Calculated properties

r²SCAN predicts that In7Ga24VN32 (P-43m) has a unit cell volume of 784.6 Å³ and a number of formula units Z of 1. LDA predicts that CdZnSSe (P63mc) has a unit cell volume (8 atoms) of 180.6 Å³. r²SCAN gives CuInSeS (R3m) a cell volume (hexagonal axes, Z = 3) of 276.1 Å³. r²SCAN+rVV10 gives Pb2SeI2 (R-3m) a conventional cell volume (hexagonal axes) of 547.2 Å³, a number of formula units Z of 3 and a volume per atom of 36.48 Å³. PBE predicts that Sb (Pm-3m) has a volume of the conventional unit cell (1 atom) of 29.84 Å³. PBE predicts that LiBeN (P63/mmc) has a unit cell volume of 47.16 Å³ and a number of atoms in the cell of 6. r²SCAN+rVV10 predicts that Pb2Ti3O8 (C2/m) has a unit cell volume (26 atoms) of 354.1 Å³. r²SCAN gives AgCu (Pm-3m) a cell volume V (2 atoms) of 28.80 Å³.